Simulation summary

formula  symmetry  system  theory  remark  result  experiment
GdCo₁₂B₆ (gadolinium cobalt boride)  R3̄m, #166  -  r²SCAN  -  average volume of gadolinium atoms by Bader partitioning 16.1 Å³; average volume of cobalt atoms by Bader partitioning 10.3 Å³; average volume of boron atoms by Bader partitioning 7.8 Å³  -
lanthanum triiodide (LaI₃)  R3̄c, #167  -  r²SCAN  -  mean atomic volume 47.7 Å^3/atom  -
ordered Hf₀.₅Zr₀.₅O₂  Pc, #7  v_Hf-W_Hf pair, ordered alloy structure  PBE0  W_Hf–v_Hf(-5) may not be converged; some electrons of W_Hf–v_Hf(-7) may be the host's own; W_Hf–v_Hf(-7) may not be converged; W_Hf–v_Hf can rearrange into a lower defect; a level of W_Hf–v_Hf may be missing  (5-/7-) thermodynamic transition level above the valence band edge 5.76 eV  -
Fe2O2(TeO3)  P-1  -  r2SCAN+U  -  formation energy from the elements -1.41 eV atom⁻¹  -
Sc-Zr-Co compound Sc₂ZrCo₃  P3̄m1, #164  -  r2SCAN+SOC  -  magneto-crystalline anisotropy energy density K_MCA 0.050 MJ/m³; magnetic anisotropy energy (MAE) 0.0098 meV per magnetic atom; spin part of the magnetisation 0.17 T  -
Ni-Sn compound Ni₂Sn  P6₃/mmc, #194  -  r²SCAN  -  incompressibility 166 GPa  -
SrNi₂Ge₂ (strontium nickel germanide)  P4/nmm, #129  -  r²SCAN  -  σ_abs/V for a small spherical nanoparticle in water at λ = 400–700 nm 30 μm²/μm³; σ_abs/V for a small spherical nanoparticle in water at λ = 700–1350 nm 5.5 μm²/μm³  -
stannite Cu₂GeHgS₄  -  -  r²SCAN  -  D_calc 5.52 g/cm^3; energy above the convex hull of competing phases -1 meV/atom; atomization energy per atom 3.37 eV atom⁻¹  density 5.53 g/cm³ (stannite, 300 K, X-ray)
ordered Al₀.₅Ga₀.₅Te  P4/nmm, #129  -1.5% biaxial strain parallel to (001)  rev-vdW-DF2  doubtful: the k-mesh, or the interpolation on it, may be too coarse  average DOS within approximately ±0.2 eV of the Fermi level 0.446 states/eV per atom  -
FO₅V₃  Pc, #7  -  HSE06  -  maximum absolute local magnetic moment on V (atomic-sphere integration) 1.49 μ_B  -
bismuth scandate (BiScO₃)  R3c, #161  -  r²SCAN  -  magnitude of CQ(Sc) 12.3 MHz; highest-frequency Sc NQR line 2.63 MHz; EFG tensor eigenvalue Vzz for O 4.82 ×10²¹ V/m²; EFG asymmetry (O) 0.21; magnitude of CQ(O) 2.99 MHz; highest-frequency O NQR line 0.888 MHz  -
ZB gallium(III) arsenide  -  Zn_Ga-Mg_Ga pair  HSE06  -  total magnetisation (charge state -2) 0 μ_B  -